Simulation summary

| compound | space group | case | method | remark | result | lab value |
|---|---|---|---|---|---|---|
| Ni6CoAl | P4/mmm | - | DFT-PBEsol | - | average DOS within approximately ±0.2 eV of the Fermi level 1.277 states/eV per atom; spin polarisation in the vicinity of the Fermi level -58.01 %; maximum site-projected spin moment 1.614 μ_B; magnetocrystalline anisotropy energy (positive for an easy axis) 0.017 meV/atom; MAE per unit volume (positive for easy-axis anisotropy) 0.260 MJ/m³; orbital magnetic moment of the most magnetic element 0.089 μ_B | - |
| orthorhombic MgSiN2 | Pna21 | - | DFT-r2SCAN | - | density ρ 3.16 g/cm3; formation energy with respect to competing phases -216 meV/atom; atomization energy per atom 5.36 eV per atom | density = 3140 kg/m³, or 3.14 g/cm³ (ceramic, 300 K) |
| P21/c SrBiO3(10-1) on P21/c As2Se3(010) | - | - | r2SCAN+rVV10 with HSE06 band edges | - | valence band lineup (SrBiO3 measured from As2Se3) -0.18 eV; conduction band lineup (SrBiO3 measured from As2Se3) -1.06 eV | - |
| Co2MgSc2 | No. 71 | - | DFT-r2SCAN | - | electric field gradient V_zz at Sc -1.81 ×10²¹ V/m²; (V_xx − V_yy)/V_zz at the Sc site 0.27; abs(C_Q) for Sc 9.62 MHz; highest zero-field quadrupole resonance frequency of the Sc nuclei 2.05 MHz; electric field gradient V_zz at Mg 2.55 ×10²¹ V/m²; (V_xx − V_yy)/V_zz at the Mg site 0.44 | - |
| Bi2CsSn2 | No. 139 | - | r2SCAN+rVV10 | - | density ρ 6.76 g/cm3; atomization energy per atom 2.75 eV per atom; N(E_F) 0.40 per eV per atom | - |
| TiRhAu | Imm2 | - | DFT-r2SCAN | - | volume 15.7 Å^3/atom | - |
| NbV2Fe3 | P4/mmm | - | DFT-r2SCAN | - | magnetic polarization J 0.44 T; degree of spin polarisation at the Fermi energy 15 % | - |
| CoCu2O4 | No. 227 | - | r2SCAN+U | - | density of states at the Fermi energy 0.027 per eV per atom | - |
| In2MgSe4 | No. 166 | hole transport | HSE06 with spin–orbit coupling | - | S at carrier concentration 1e+18 cm⁻³ and T = 300 K 523 μV K⁻¹; S at carrier concentration 1e+19 cm⁻³ and T = 300 K 327 μV K⁻¹; S at carrier concentration 1e+20 cm⁻³ and T = 300 K 154 μV K⁻¹; S at carrier concentration 1e+21 cm⁻³ and T = 300 K 77 μV K⁻¹ | - |
| TaNbAu8Ag2 | P4/mmm | -0.75% uniaxial strain along [001] | DFT-r2SCAN | - | average DOS within approximately ±0.4 eV of the Fermi level 0.451 states/eV per atom | - |
| La2Ru3Al | P63/mmc | - | DFT-r2SCAN | - | abs(C_Q) for Ru 74.0 MHz; highest zero-field quadrupole resonance frequency of the Ru nuclei 20.9 MHz; electric field gradient V_zz at Al -2.20 ×10²¹ V/m²; (V_xx − V_yy)/V_zz at the Al site 0.00; abs(C_Q) for Al 7.81 MHz; highest zero-field quadrupole resonance frequency of the Al nuclei 2.34 MHz | - |
| Li4O5W | No. 2 | - | DFT-r2SCAN | - | per-axis rms displacement of Li atoms from equilibrium at 0 K 0.089 Å; per-axis rms displacement of W atoms from equilibrium at 0 K 0.029 Å; per-axis rms displacement of O atoms from equilibrium at 0 K 0.054 Å | - |
| IrRhTa (10-10) surface | No. 194 | d_slab = 7.6 Å | DFT-HSE06 | doubtful: it includes the strain energy of another functional's geometry | specific surface energy 2.53 J/m² | - |
| AsNaOSr2 | No. 123 | - | HSE12s | - | volume 22.6 Å^3/atom | - |
| HfS8Sn2Zr | No. 12 | under biaxial strain of -2.4% in the (001) plane | SevenNet-l3i5 (machine-learned potential) | - | ΔE vs. the undeformed cell 7.196 meV/atom; mean in-plane stress (negative in compression) -2.093 GPa | - |
| C26H36N2O2 | No. 2 | - | r2SCAN+rVV10 | - | shear modulus 7.1 GPa; modulus of elasticity 17.9 GPa; Poisson ratio 0.27; density ρ 1.32 g/cm3; hydrostatic bulk modulus 12.1 GPa; universal anisotropy factor A_U 2.9 | - |
| δ-Cu7In3 | - | - | DFT-r2SCAN | - | stiffness matrix element C24 -2.4 GPa; stiffness matrix element C25 1.0 GPa; stiffness matrix element C26 -4.3 GPa; stiffness matrix element C34 4.9 GPa; stiffness matrix element C35 -3.5 GPa; stiffness matrix element C36 -7.9 GPa | - |
| Cu2O | Pn-3m | Na on Cu's site next to Na on Cu's site | DFT-HSE06 | shallow levels aren't counted | stable charge state for all Fermi levels in the gap 0 e | - |
| B4ErRe | No. 55 | - | DFT-r2SCAN | - | Drude plasma frequency 2.56 eV; root-mean-square Fermi velocity 3.19 ×10⁵ m/s; figure of merit ρ_0λ 26.0 ×10⁻¹⁶ Ω m²; lowest plasma frequency ω_p 1.96 eV; maximum plasma frequency 2.93 eV; product of resistivity and electron mean free path along the most favourable axis 20.0 ×10⁻¹⁶ Ω m² | - |
| Zr5Pb3/diamond(110) interface | - | - | DFT-r2SCAN | - | γ_int 2.86 J/m² | - |
| CaRh4Y3 | No. 123 | - | DFT-r2SCAN | - | resistivity × MFP, worst axis 13.8 ×10⁻¹⁶ Ω m² | - |
| Be5Se2Te3 | No. 119 | F replacing Te (FTe), crystallographic site 4f, (x, y, z) = (0, 0.5, 0.64) | r2SCAN with HSE06 band edges | - | photoluminescence linewidth at 300 K for recombination of a valence-band hole with the defect in charge state 0 0.47 eV | - |
| α-Ta5Si3 | I4/mcm | (101) surface, ending in half a plane of Ta over Si | DFT-r2SCAN | - | work function Φ 4.18 eV | - |
| CaPdTe | No. 216 | - | DFT-HSE06 | - | computed smallest direct band-gap energy E_g,dir 0.87 eV | - |